cubic Y4GeSe8 [F-43m] / r²SCAN+rVV10 / net moment: 0.00 μB/atom
MgPt2Si2 [C2/m] / DFT (r2SCAN) / colour CIELAB (L*): 74 / colour CIELAB (a*): 0.00 / colour CIELAB (b*): 4 / colour CIELAB (C*): 4
monoclinic YAl7N8 [Cm], C incorporated on the N sublattice (C_N) / r²SCAN, against HSE06's band edges / defect's donor level, below the conduction-band bottom: 3.01 eV / defect's acceptor level, above the valence-band top: 2.60 eV / defect's deepest level, from the nearer band edge: 1.92 eV / peak of the defect's emission: 1.84 eV / defect's classical barrier to capture: 1.11 eV
rhombohedral RbScS2 [R-3m] / DFT (r2SCAN) / gap slope with pressure: -33.5 meV/GPa / calculated gap slope with log volume: 1.75 eV / calculated least direct gap slope with log volume: -0.57 eV / hydrostatic bulk modulus: 52.2 GPa
majindeite (Mg2Mo3O8), Nb incorporated on the Mo sublattice (Nb_Mo) / r²SCAN with HSE06 band edges / zero phonon line (hole capture at charge -1): 1.81 eV / relaxation energy (hole capture at charge -1): 0.61 eV / mean phonon energy (hole capture at charge -1): 65 meV / lower bound on the Huang Rhys factor (hole capture at charge -1): 9.3 / classical barrier to nonradiative capture (hole capture at charge -1): 0.60 eV / emission peak if radiative (hole capture at charge -1): 1.20 eV
monoclinic PtAuTeO6 [C2/c] / r²SCAN shifted to the HSE06 gap / refractive index at long wavelengths: 2.76 / electronic permittivity: 7.64 / birefringence at long wavelengths: 0.462 / birefringence at 589 nm: 0.303 / onset of direct absorption at 1 per μm: 1.87 eV / calculated onset above band gap: 0.12 eV
monoclinic CrTi2Te4 [C2/m] / DFT (r2SCAN) / elastic constant (C11): 95.0 GPa / elastic constant (C12): 29.0 GPa / elastic constant (C13): 28.9 GPa / elastic constant (C22): 99.1 GPa / elastic constant (C23): 28.9 GPa / elastic constant (C33): 98.0 GPa
rhombohedral KIO3 [R3c] / DFT (r2SCAN) / nearest neighbours (I–O): 1.82 Å / nearest neighbours (K–O): 2.82 Å
TaNbCo4Al6 [I4/mmm], +0.5% biaxial strain in the (100) plane / DFT (PBEsol) / volume: 13.0 Å³/atom
cubic Y6Al2N [Fm-3m] / MS-B86bl / density of states within about 0.2 eV of the Fermi level: 0.789 states/eV per atom
GeSn (Sn fraction 0.125)/SiGe (Ge fraction 0.78125) interface, strained to Ge0.9Sn0.1 (001) / HSE06 + spin-orbit coupling / electron barrier from the first layer into the second: 0.103 eV / hole barrier from the first layer into the second: 0.177 eV / calculated first layer's gap: 0.280 eV / calculated second layer's gap: 0.560 eV
Pr2BiO2 [I4/mmm], (101) surface, ending in half a plane of Bi over O / DFT (r2SCAN) / surface energy: 0.76 J/m2